{"compound": "SnPb3O6", "space_group": "R3", "method": "SevenNet-0 (machine-learned potential)", "unit-cell volume (hexagonal axes) [Å³]": 567.3, "number of atoms in the cell": 30}
{"compound": "Mo2AlRh", "space_group": "I4/mmm", "method": "optPBE-vdW", "volume of the conventional unit cell (Z = 2) [Å³]": 120.2}
{"compound": "Fe13Co3", "space_group": "P4/mmm", "method": "r2SCAN", "unit cell volume [Å³]": 184.0, "number of atoms in the cell": 16}
{"compound": "ScVN2Cl2", "space_group": "P2_1/m", "method": "PBE", "cell volume V (Z = 2) [Å³]": 243.5, "volume per atom [Å³]": 20.29}
{"compound": "YSc2N3", "space_group": "P-3m1", "method": "r2SCAN", "conventional cell volume (Z = 1) [Å³]": 75.09, "volume per atom [Å³]": 12.51}
{"compound": "AgC4N3", "space_group": "Ima2", "method": "r2SCAN+D3(BJ)", "volume of the conventional unit cell [Å³]": 476.0, "number of formula units Z": 4}
{"compound": "CuAuO2", "space_group": "P6_3/mmc", "method": "r2SCAN", "unit cell volume [Å³]": 93.68, "number of atoms in the cell": 8}
{"compound": "Na3Ag3Bi2", "space_group": "R-3m", "method": "r2SCAN+rVV10", "unit cell volume (hexagonal axes, Z = 3) [Å³]": 624.2}
{"compound": "InAl2", "space_group": "Cmcm", "method": "PET-MAD-S 1.6 (machine-learned potential)", "conventional cell volume [Å³]": 239.7, "number of formula units Z": 4}
{"compound": "LuAuP2", "space_group": "P4/nmm", "method": "HSE06", "unit cell volume [Å³]": 144.6, "number of formula units Z": 2, "volume per atom [Å³]": 18.07}
{"compound": "VRuRhZn", "space_group": "F-43m", "method": "r2SCAN", "unit cell volume (16 atoms) [Å³]": 211.8}
{"compound": "Cd2ZnTe3", "space_group": "P3m1", "method": "PBE+D3", "volume of the conventional unit cell [Å³]": 196.4, "number of formula units Z": 1, "volume per atom [Å³]": 32.74}